Calculated properties

Within r²SCAN on a learned potential's paths, copper hopping between interstitial positions in enargite-type copper(I) tetrathiophosphate (ion charge: 1, path: the easiest that leads in all three directions) is found to have a migration barrier in all three directions of 0.21 eV. Oxygen vacancy diffusion in Hf<sub>7</sub>ZrO<sub>16</sub> [P1, #1] (ion charge: -2, path: the easiest that leads in all three directions) was studied in r²SCAN on a learned potential's paths, where its migration barrier in all three directions equals 0.81 eV. Ca migration by the interstitial mechanism in CaZnSi [P63/mmc] (path: the easiest that leads in all three directions) was studied in r²SCAN on a learned potential's paths, where its migration barrier in all three directions equals 2.25 eV. Barium vacancy diffusion in BaBiO(BO<sub>3</sub>) [Pnma, #62] (ion charge: 2, path: the easiest that leads in all three directions) was studied in r²SCAN on a learned potential's paths, where its migration barrier in all three directions equals 3.12 eV.